Nb2AlC MAX phase (space group P63/mmc)
functional: HSEsol
unit cell volume (8 atoms): 113.8 Å³